Calculated properties

compound; space group; system; method; remark; result
K3ReTeO8; R3m; -; DFT (r2SCAN); -; me* (∥ ab) 19 mₑ
BaCa2Zn2Sn2; R-3m, No. 166; -; DFT (r2SCAN); -; density of states at the Fermi energy including spin-orbit interaction 0.10 per eV per atom
Ir2GeSi; P21/m, No. 11; -; DFT (r2SCAN); -; density of states at the Fermi energy including spin-orbit interaction 0.52 per eV per atom
Ba3PbV4O14; P-1, No. 2; -; hybrid DFT (HSE06); -; computed electronic band gap 4.40 eV
KNaEuNbO5; P4/nmm; -; DFT (r2SCAN); -; "magnitude of e²qQ/h at the Na site 1.95 MHz; highest Na NQR frequency 0.974 MHz; electric field gradient Vzz at Nb 9.40 ×10²¹ V/m²; (Vxx − Vyy)/Vzz at the Nb site 0.00; magnitude of e²qQ/h at the Nb site 72.7 MHz; highest Nb NQR frequency 12.1 MHz"
2H-CuInO2; P63/mmc; Sn on In's site, in the growth that favours it most; r2SCAN with HSE06 band edges; -; "E_f(q = +1, EF = E_VBM) -0.40 eV; E_f(q = 0, EF = E_VBM) 1.19 eV"
FeP3O11; C2/c, No. 15; -; hybrid DFT (HSE06); -; computed electronic band gap 4.04 eV
AlGaO3; C2/c, No. 15; (001) plane strained biaxially by +1.6%, remaining dimensions unchanged; PET-OMAD-S (machine-learned potential); -; "strain energy 6.648 meV per atom; half-trace of the in-plane stress tensor (compression negative) 6.453 GPa"
HgCdS2; Pmn21, No. 31; -; r2SCAN + SOC; -; "magnitude of the valence-band spin splitting 2 meV; valence-band linear Rashba/Dresselhaus spin-splitting coefficient 0.28 eV Å; spin splitting ΔCB 0.00 meV; spin-splitting parameter α of the conduction band 0.11 eV Å"
Ru3IrO8; Immm, No. 71; evaluated at temperature T = 300 K; DFT (r2SCAN); -; "phonon thermal conductivity (κph) 68 W/(m·K); lattice thermal conductivity κ_pure of isotopically pure material 72 W/(m·K); lattice thermal conductivity at a grain size of 100 nm 26 W/(m·K); lattice thermal diffusivity αL 24 mm²/s; isochoric volumetric heat capacity 2.79 MJ/(m³ K); heat-capacity-weighted mean anharmonic linewidth relative to frequency (%) 0.35"
BaPtAl2; R3m; (11-20) surface, 8.7 Å film; DFT-PBEsol; doubtful; N(E) within ~0.2 eV of EF 0.613 states/eV per atom
MgCoMnF6; P-31c, No. 163; -; r2SCAN+U; -; "electric field gradient Vzz at F -6.25 ×10²¹ V/m²; (Vxx − Vyy)/Vzz at the F site 0.75"